Within r2SCAN meta-GGA, LiAlSe2 in Pna2_1, orthorhombic is found to have a stiffness coefficient c11 of 69.6 GPa, a stiffness coefficient c12 of 32.1 GPa, a stiffness coefficient c13 of 21.5 GPa, a stiffness coefficient c22 of 58.7 GPa, a stiffness coefficient c23 of 24.1 GPa and a stiffness coefficient c33 of 75.8 GPa. Within r2SCAN meta-GGA, YTiTaO6 in P-31c is found to have an energy above the hull (EAH) of 34 meV atom⁻¹, an atomization energy per atom of 7.21 eV per atom, a density ρ of 6.14 g/cm^3 and a formation energy per atom including spin-orbit coupling of -3.452 eV per atom. Within r2SCAN meta-GGA, Sr8PtIn2 in C2/m, monoclinic is found to have a magnetic moment per atom of 0.1 Bohr magnetons per atom. Within r2SCAN meta-GGA, Ag2TiF6 in P-31m, trigonal is found to have a strongest infrared line wavenumber of 503 cm⁻¹, a highest infrared intensity among the vibrational modes of 2128 km/mol, a total infrared absorption intensity of 3983 km/mol and a wavenumber of the highest-lying longitudinal polar phonon of 668 cm⁻¹. Na2CN2 in I4/mmm, tetragonal was studied in r2SCAN meta-GGA, where its E_f equals -0.5 eV per atom. TlLuSe2 in R-3m, rhombohedral was studied in r2SCAN+rVV10, where its bulk elastic modulus equals 48 GPa. Within r2SCAN + spin-orbit coupling, electron transport in La3AgSnS7 in P6_3, hexagonal is found to have a peak τ-scaled power factor σS²/τ at 300 K of 18 ×10¹⁰ W/(m K² s), a peak τ-scaled power factor σS²/τ at 600 K of 23 ×10¹⁰ W/(m K² s) and a peak τ-scaled power factor σS²/τ at 900 K of 24 ×10¹⁰ W/(m K² s). Sc2RhPtAl4 in Amm2, orthorhombic was studied in r2SCAN meta-GGA, where its minimum Rh–Al interatomic distance equals 2.50 Å, its minimum Pt–Al interatomic distance equals 2.52 Å, its minimum Sc–Rh interatomic distance equals 2.67 Å and its minimum Sc–Pt interatomic distance equals 2.72 Å. Within r2SCAN meta-GGA, the (001) surface of Pt3Si in Pnma (5.5 Å film) is found to have a mean nearest-neighbour distance of 2.307 Å, a z_max − z_min of the slab's atomic positions of 4.095 Å and a shortest interatomic distance of 2.275 Å. Experimentally, Pb4(BO3)2(SO4) (P21/c) has a band gap of 4.03 eV (monoclinic). Within DD-r2SCANH with spin-orbit coupling, Pb4(BO3)2(SO4) in P2_1/c, monoclinic (structure from r2SCAN relaxation) is found to have a calculated minimum vertical gap between the valence and conduction bands of 5.14 eV. Within r2SCAN meta-GGA, Ba2MgO2Cl2 in I4/mmm is found to have a calculated band gap of 3.8 eV. Cs2Pr2PaSe6 in C2/m was studied in r2SCAN+rVV10 shifted to the HSE06 gap, where its RI (λ = 589 nm, ⊥ ab plane) equals 2.15, its RI at 589 nm (along a) equals 2.52 and its refractive index along the b axis at 589 nm equals 2.52.